DFT results

- orthorhombic MgTi$_4$N$_5$ in Immm: r2SCAN energy above hull 7 meV/atom, cohesive energy 6.24 eV/atom, states at Fermi level 0.30 per eV per atom, unenhanced Sommerfeld coefficient 7.0 mJ/(mol K²), density 4.99 g/cm³
- BaLaGa3O7 in Cmm2: r2SCAN, quasi-harmonic to first order, at constant pressure, with the electrons' part, if any heat capacity at constant pressure at 300 K by r2SCAN 238 J/(mol K)
- Sc4As3Se in Cmmm: r2SCAN, harmonic ratio of the lowest phonon gap's upper edge to its lower (1 if there is no gap) by r2SCAN 1, zero-point energy by r2SCAN 34.0 meV per atom, vibrational entropy at 298 K by r2SCAN 241.6 J/(mol K)
- orthorhombic Ba$_3$NbAs$_3$O in Pnma: r2SCAN+rVV10 vibrational entropy (50 K) 50.4 J/(mol K), vibrational entropy (100 K) 128.0 J/(mol K), vibrational entropy (200 K) 236.8 J/(mol K), vibrational entropy (298 K) 308.8 J/(mol K), vibrational entropy (600 K) 442.4 J/(mol K), vibrational entropy (1000 K) 543.2 J/(mol K)